Simulation summary

Formula, Symmetry, Functional, Result
Ba3Bi5, Cmcm, r2SCAN+rVV10, total spin moment per formula unit 0.00 μB
NiRh3, Cmcm, r²SCAN, total spin moment per formula unit 3.11 μB
Cs2In3, I4/mmm, r2SCAN+rVV10, magnetic moment per formula unit 0.00 μB
Lu2NaO6Ru, P21/c, r²SCAN, net moment per formula unit 0.00 μB